Formula  Space group  Method  Electron density of states mass [m_e]  Effective density of conduction states at 300 K [per cm³]  Distance to the next conduction band [eV]  Hole mass [m_e]  Hole density of states mass [m_e]  Effective density of valence states at 300 K [per cm³]
Ba₂H₂BrCl  P4mm, no. 99  r²SCAN  0.56  1.1e+19  1.02  1.5  2.2  8.5e+19